DFT results

Within AM05, ThAg2 [P6/mmm, #191] is found to have a unit cell volume of 65.97 Å³, a number of formula units Z of 1 and a volume per atom of 21.99 Å³. Ga2SbAs [Cm, #8] was studied in PET-OMat-S (machine-learned potential), where its unit cell volume equals 215.4 Å³ and its number of formula units Z equals 2. Ba2MgAlBO6 [R3m, #160] was studied in DFT-PBEsol, where its unit cell volume (hexagonal axes) equals 434.1 Å³, its number of formula units Z equals 3 and its volume per atom equals 13.15 Å³. Pd7InSn2 [I4/mmm] was studied in DFT (r2SCAN), where its unit cell volume equals 357.6 Å³, its number of formula units Z equals 2 and its volume per atom equals 17.88 Å³. Within DFT (r2SCAN), Ga4Al3Sb4As3 [Imm2, #44] is found to have a unit cell volume (28 atoms) of 738.9 Å³. Ti3WCo2 [P4/mmm] was studied in SevenNet-0 (machine-learned potential), where its unit cell volume (6 atoms) equals 84.98 Å³. Within DFT (r2SCAN), Pb2TeS [P4/mmm, #123] is found to have a unit cell volume (4 atoms) of 124.4 Å³ and a volume per atom of 31.10 Å³. B4N3P [Imm2, #44] was studied in PET-OMat-S+D3(BJ) (machine-learned potential), where its unit cell volume (16 atoms) equals 169.8 Å³. Within mBEEF, IrCu [Fddd, #70] is found to have a unit cell volume (16 atoms) of 201.6 Å³ and a volume per atom of 12.60 Å³. Within AM05, CsNa2Sb [Fm-3m] is found to have a unit cell volume (16 atoms) of 520.7 Å³. Sr4Pd8InGa3 [Fmm2, #42] was studied in DFT-PBEsol, where its unit cell volume (64 atoms) equals 1395 Å³. EuCdGeS4 [Ama2] was studied in LAK, where its unit cell volume equals 702.5 Å³ and its number of atoms in the cell equals 28. Sc4RhAg3 [P4/mmm, #123] was studied in DFT (r2SCAN), where its unit cell volume equals 152.2 Å³ and its number of atoms in the cell equals 8. Within r2SCAN+U, bismuth titanate [Cc, #9] is found to have a unit cell volume of 979.6 Å³ and a number of atoms in the cell of 76. As16S17 [P2, #3] was studied in hybrid DFT (HSE06), where its unit cell volume (Z = 1) equals 1112 Å³ and its volume per atom equals 33.69 Å³. IrCu6 [P-1] was studied in MACE-MPA-0 (machine-learned potential), where its unit cell volume (Z = 1) equals 87.10 Å³.